First-principles data

formula, space group, method, volume scaling exponent of the magnetic moment, bulk modulus [GPa]
Mn₃CrTe₄, "P3̄m1, no. 164", DFT (r2SCAN), 0.31, 54.5
Mn₅As₄, "I4/m, no. 87", DFT (r2SCAN), 0.62, 42.4
CaBiMn₂O₆, "Pmn2₁, no. 31", r2SCAN+U, 0.51, 176
Ni3Ir3Ga2, Pmmm, DFT (r2SCAN), 3.43, 239
Cr₅Ga, "Cmmm, no. 65", DFT (r2SCAN), 1.43, 110
LaMgFe2Al7, Pbam, DFT (r2SCAN), 2.26, 86.5
LaY2Au2, P4/mbm, DFT (r2SCAN), 4.01, 68.5
CuZnF₆, "R3̄, no. 148", DFT (r2SCAN), -0.50, 32.6
Nb2Cr3Ru, P63/mmc, DFT (r2SCAN), 6.20, 157
Ir₂VTe₆, "C2/m, no. 12", DFT (r2SCAN), 1.02, 69.6
Y₂ZrCo₂, "Immm, no. 71", DFT (r2SCAN), 4.60, 73.1